FeGe$_3$K$_2$Se$_8$ in P2$_1$ by DFT-PBEsol → cell volume V 1555 Å³, number of formula units Z 4
C$_{12}$La$_{21}$Mn$_8$Sb$_7$ in Fm$\bar{3}$m by DFT-r2SCAN → unit cell volume 4581 Å³, number of atoms in the cell 192
CuIn5S8 in F-43m by r²SCAN+rVV10 → unit cell volume (Z = 4) 1220 Å³
KMgP in P$\bar{4}$3m by HSEsol → volume of the conventional unit cell 303.1 Å³, number of formula units Z 4
InRu$_3$V$_2$ in P4/mmm by DFT-r2SCAN → cell volume 86.79 Å³, number of formula units Z 1
AlBGaSb$_3$ in Imm2 by DFT-r2SCAN → conventional cell volume (12 atoms) 303.2 Å³
RuSiTa in P$\bar{6}$m2 by DFT-r2SCAN → volume of the unit cell 44.14 Å³, number of atoms in the cell 3, volume per atom 14.71 Å³
InNi$_2$Tb$_2$ in P4/mbm by DFT-r2SCAN → cell volume 198.0 Å³, number of atoms in the cell 10, volume per atom 19.80 Å³
zircon-type HfO$_4$Si by DFT-PBE → unit cell volume (Z = 4) 267.4 Å³
2H-AlP by WC → unit cell volume (Z = 2) 81.96 Å³
ordered In$_{0.2}$Ga$_{0.4}$Al$_{0.4}$Sb in R3m by PET-OMat-S (machine-learned potential) → unit cell volume (hexagonal axes) 940.9 Å³, number of atoms in the cell 30, volume per atom 31.36 Å³
STeZn$_2$ in P$\bar{4}$m2 by DFT-PBE → unit cell volume 98.48 Å³, number of formula units Z 1
AuBrRb$_2$ in Fm$\bar{3}$m by PET-MAD-S 1.6 (machine-learned potential) → volume of the conventional unit cell (16 atoms) 571.8 Å³
AuBr$_3$ClKRb in Pm by DFT-PBEsol → volume of the conventional unit cell (Z = 1) 235.3 Å³
Cs3Pu3SbS8 in R-3m by r²SCAN+rVV10 → unit-cell volume (hexagonal axes, 45 atoms) 1401 Å³
AgHfInS$_4$ in P4$_1$22 by r²SCAN+rVV10 → volume of the unit cell 619.9 Å³, number of formula units Z 4
Al$_2$HfTi$_2$Zn$_2$ in C2/m by PET-MAD-S 1.6 (machine-learned potential) → volume of the conventional unit cell 454.0 Å³, number of formula units Z 4, volume per atom 16.21 Å³
WCo3B2 in R-3m by DFT-r2SCAN → unit cell volume (hexagonal axes) 503.8 Å³, number of atoms in the cell 54
Bi$_2$F$_4$MgO$_2$ in Pbca by DFT-HSE06 → volume of the conventional unit cell (Z = 4) 474.8 Å³, volume per atom 13.19 Å³
AgPt$_3$ in Cmmm by DFT (LDA) → volume of the conventional unit cell 120.1 Å³, number of formula units Z 2
CdCu$_4$Ge$_2$S$_2$Se$_6$Zn in Cm by DFT-r2SCAN → unit cell volume 690.9 Å³, number of formula units Z 2
IrMg$_2$Si$_2$ in P4/mbm by DFT-PBEsol → unit cell volume 159.9 Å³, number of atoms in the cell 10
vacancy-ordered double perovskite Cs$_2$I$_6$Te by DFT (LDA) → unit cell volume (Z = 4) 1462 Å³, volume per atom 40.61 Å³
ZrPd3Ge2Si2 in Pm by MACE-MPA-0 (machine-learned potential) (remark: doubtful: it relaxed to a cell whose proportions differ from the given one's by over 8%) → volume of the unit cell 133.0 Å³, number of atoms in the cell 8
CuTiW$_2$ in P4/nmm by DFT-r2SCAN → unit cell volume 119.0 Å³, number of formula units Z 2
Li$_3$O$_3$RbZn in Cmme by DFT-r2SCAN → conventional cell volume 378.9 Å³, number of formula units Z 4
AgCuHgPbS$_4$ in I$\bar{4}$ by PET-OMAD-S (machine-learned potential) → unit cell volume (16 atoms) 369.3 Å³, volume per atom 23.08 Å³
Y2RuAl3 in P63/mmc by DFT-r2SCAN → cell volume V (Z = 2) 230.2 Å³
InIrLiNb in F$\bar{4}$3m by BEEF-vdW → unit cell volume 259.6 Å³, number of atoms in the cell 16
GaInSb$_2$ in R3m by CHGNet 0.3.0 (machine-learned potential) → unit cell volume (hexagonal axes) 1588 Å³, number of formula units Z 12
RbAlBr3Cl3 in P1 by MACE-MPA-0 (machine-learned potential) → cell volume (Z = 1) 318.8 Å³, volume per atom 39.84 Å³
N$_2$TiW in P$\bar{6}$ by SevenNet-l3i5 (machine-learned potential) → cell volume V (12 atoms) 130.2 Å³